HISS gives V7Cr in I4/mmm a density of states within about 0.2 eV of the Fermi level of 1.011 states/eV per atom.
HSE06 + SOC gives valence-band holes in H4Na2O7Te2 in P-1, triclinic a Seebeck coefficient at 300 K (doping 1e+18 per cm³) of 710 μV/K, a Seebeck coefficient at 300 K (doping 1e+19 per cm³) of 512 μV/K, a Seebeck coefficient at 300 K (doping 1e+20 per cm³) of 315 μV/K and a Seebeck coefficient at 300 K (doping 1e+21 per cm³) of 121 μV/K.
PBEsol predicts that AuGeIn2Sr in I4mm, tetragonal has a formation energy of -0.50 eV per atom.
HSE06 + SOC gives valence-band holes in O2Ti-B (remark: The holes are so heavy that they may hop rather than move in bands, which the calculation assumes) a Seebeck coefficient at 300 K (doping 1e+18 per cm³) of 756 μV/K, a Seebeck coefficient at 300 K (doping 1e+19 per cm³) of 558 μV/K, a Seebeck coefficient at 300 K (doping 1e+20 per cm³) of 361 μV/K and a Seebeck coefficient at 300 K (doping 1e+21 per cm³) of 179 μV/K.
SCAN predicts that C6Si3Ti2W in P3m1, trigonal (at the lattice parameters of Hf2WSi3C6) has a density of states within about 0.4 eV of the Fermi level of 0.226 states/eV per atom.
r²SCAN predicts that Cu2In5Ti4 in P2/m, monoclinic has a states at the Fermi level of 0.41 per eV per atom.
r²SCAN gives Al2Ti3 in R-3m, rhombohedral a bulk modulus of 116 GPa.
r²SCAN predicts that Mg2NF in I41/amd (at 600 K) has a lattice thermal conductivity within one 100 nm grain (a) of 5.2 W/(m K), a lattice thermal conductivity within one 100 nm grain (b) of 5.2 W/(m K) and a lattice thermal conductivity within one 100 nm grain (c) of 3.3 W/(m K).
r²SCAN+rVV10 gives CN4Zr2 in P-3m1, trigonal a density of 4.76 g/cm³, an energy above competing phases of -70 meV/atom and a cohesive energy of 6.88 eV/atom.
r²SCAN+rVV10 predicts that Se2Ti in R-3m, rhombohedral has a states at the Fermi level per eV per atom of its element (Ti 3d) of 0.39 and a states at the Fermi level per eV per atom of its element (Se 4p) of 0.073.
PBEsol+DMFT at 600 K with U = 4.4 eV and a fixed double counting predicts that LaTi2Ir2 in I4/mmm (u: 4.4, double counting: fixed, bands: pbesol, kelvin: 600) has a magnetic ions' share of the states at the poorer edge of the gap by DMFT, taken as 0 if there is no gap or a wide band sets it of 0.00 %.
PET-OMat-S (machine-learned potential) predicts that CuO8PtRu2 in Immm, orthorhombic (remark: without LO-TO splitting) has a highest zone-center phonon frequency of 700 cm⁻¹.
HSE06 gives W on Al's site in amorphous MgAl2O4 (mean over sites) (remark: this method missed its lab check; a learned potential made the glass; only 3 of 6 sites gave a value; often inside a band) a vertical level above valence band (charge 0 to -1) of 5.47 eV and a vertical level below conduction band (charge 0 to -1) of -0.33 eV.
r²SCAN gives the (100) surface of Y4Fe3B6 in C2/m (ending in Y over FeB2 and, on the other side, ending in Fe over 2 B) a mean surface energy of 1.79 J/m² and a mean tensile surface stress averaged over directions of 1.9 N/m.
In the lab, Si2V (P6422) shows a formation enthalpy of -122.2 kJ/mol (hexagonal, 298 K). LDA predicts that C40 Si2V in P6422, hexagonal has a formation energy of -0.58 eV per atom.
PBE predicts that BFe2Ta4 in Fd-3m, cubic has a volume of 14.6 Å³ per atom.
r²SCAN+U predicts that FeLi3MnO6 in C2, monoclinic has a field gradient Vzz (Mn) of 1.58 ×10²¹ V/m², a field gradient's asymmetry (Mn) of 0.49, a quadrupole coupling size (Mn) of 12.6 MHz, a highest NQR line (Mn) of 3.63 MHz, a field gradient Vzz (Fe) of 1.37 ×10²¹ V/m² and a field gradient's asymmetry (Fe) of 0.28.
r²SCAN predicts that K2O3Pb in P63/mcm, hexagonal (temp. 600 K) has a lattice thermal conductivity of 1.9 W/(m K), an isotopically pure lattice thermal conductivity of 1.9 W/(m K), a lattice thermal conductivity in 100 nm grains of 1.6 W/(m K), a lattice thermal diffusivity of 0.76 mm²/s, an isochoric heat capacity of 2.47 MJ/(m³ K) and a heat capacity weighted anharmonic linewidth percent of frequency of 6.0.
r²SCAN+rVV10 gives C24H28EuLiN8S4 in C2 a mean Bader basin volume (Li) of 3.9 Å³, a mean Bader basin volume (Eu) of 17.2 Å³, a mean Bader basin volume (C) of 9.1 Å³, a mean Bader basin volume (N) of 14.9 Å³, a mean Bader basin volume (H) of 6.4 Å³ and a mean Bader basin volume (S) of 29.6 Å³.
r²SCAN predicts that Al2FeMn in Fm-3m, cubic (spin-unpolarized) has a volume of 11.8 Å³ per atom.
MACE-MPA-0 (machine-learned potential) gives ReTa4 in R-3m, rhombohedral a formation energy of -0.21 eV per atom.
r²SCAN predicts that Fe6Ta7(01-12) in R-3m, rhombohedral (top layer half a plane of Ta, then Ta and Fe) has a tensile surface stress averaged over directions of 3.2 N/m.
r²SCAN gives BaF6Pb2 in C2/m, monoclinic a distance to the next valence band of 0.24 eV.
Boltzmann equation in r²SCAN predicts that EuNb4O8Sr2Te in P21/m, monoclinic (temperature: 300) (remark: without scattering by spins) has a mean lattice thermal conductivity at 300 K by the Boltzmann equation in r2SCAN of 8.77 W/(m K), a lattice thermal conductivity in r2SCAN at 300 K in the worst direction of 1.94 W/(m K) and a ratio of the lattice thermal conductivity in r2SCAN at 300 K in the best direction to that in the worst of 6.4.
r²SCAN + SOC gives valence-band holes in Bi2Ca2Se5 in P-3m1, trigonal (remark: The undoped crystal's own electrons and holes change the coefficient by 10 μV/K or more up to 10¹⁸ per cm³ at 600 K and up to 10¹⁹ at 900 K, and the second set's often at heavier doping and lower temperature too. Those values, of which some even have their sign reversed, hang on the gap, and on giving electrons and holes the same relaxation time. r2SCAN usually makes a gap too narrow. HSE06 gives these bands a gap of 0.72 eV) a Seebeck coefficient at 300 K (doping 1e+18 per cm³) of 409 μV/K, a Seebeck coefficient at 300 K (doping 1e+19 per cm³) of 223 μV/K and a Seebeck coefficient at 300 K (doping 1e+20 per cm³) of 78 μV/K.
r²SCAN+rVV10 gives P63/mmc Re(10-10) on P-4m2 InGaSb2(100) [zincblende (110)] a shortest distance across of 2.56 Å and an interface dipole of 0.448 eV.
r²SCAN+rVV10 gives a random alloy of Mo0.933Si0.067Te2 in P63/mmc a formation energy of -0.24 eV per atom.
r²SCAN predicts that a nanosheet of Hf3S4Se2 has an electron affinity of 5.03 eV.
PBEsol on HSE06 bands + SOC gives electrons in stibnite Sb2S3 in Pnma a conductivity mass at 300 K (a) of 2.9 m_e, a conductivity mass at 300 K (b) of 0.19 m_e and a conductivity mass at 300 K (c) of 1.5 m_e.
r²SCAN + SOC predicts that C12H10Cl2N2O4Pd in P-1 has a valence spin splitting of 0.00 meV, a valence spin splitting coefficient α of 0.00 eV Å, a conduction spin splitting of 0.00 meV and a conduction spin splitting coefficient α of 0.00 eV Å.
r²SCAN predicts that Al3Cu2Hf3Rh in P-62m, hexagonal has a plasma frequency of 3.33 eV, a rms Fermi velocity of 3.49 ×10⁵ m/s, a resistivity times mean free path of 16.8 ×10⁻¹⁶ Ω m², a lowest plasma frequency of 2.76 eV, a highest plasma frequency of 4.24 eV and a resistivity times mean free path along best axis of 11.2 ×10⁻¹⁶ Ω m².
HSE06 predicts that Ca3La4O9 in R3, rhombohedral has a calculated band gap of 4.92 eV.